Simulation summary

Crystal & Symmetry & Functional & Result \\
\hline
cubic zirconium gold fluoride (ZrAuF₆) & Fm3̄m & PET-MAD-S 1.6 (machine-learned potential) & cell volume 624.4 Å³; number of formula units Z 4 \\
Bi2ZnB2O7 & Pba2 & MS2 & cell volume (Z = 4) 578.9 Å³; volume per atom 12.06 Å³ \\
monoclinic In2 O5 Si1 & P2₁/c & r²SCAN & cell volume (Z = 4) 422.7 Å³; volume per atom 13.21 Å³ \\
RbSeO2F & P21/m & r2SCAN+rVV10 & cell volume 193.9 Å³; number of atoms in the cell 10 \\
orthorhombic barium titanium oxide (BaTi₄O₉) & Pmmn & HSEsol & cell volume 338.2 Å³; number of atoms in the cell 28; volume per atom 12.08 Å³ \\
tetragonal uranium nickel phosphide (UNi₂P₂) & I4/mmm & CHGNet 0.3.0 (machine-learned potential) & cell volume 140.2 Å³; number of formula units Z 2; volume per atom 14.02 Å³ \\
tetragonal Br1 F1 Rb2 & P4/mbm & GGA-PBE & cell volume 258.8 Å³; number of atoms in the cell 8 \\
orthorhombic Gd2 Ge1 Pd4 Si3 & Amm2 & HSE & cell volume (20 atoms) 349.5 Å³ \\